Computed values

YInO3/LaSc0.5Lu0.5O3 on KNbO3(001) by a dielectric-dependent hybrid + spin-orbit coupling => calculated Eg(YInO3) 4.822 eV, calculated Eg(LaSc0.5Lu0.5O3) 6.335 eV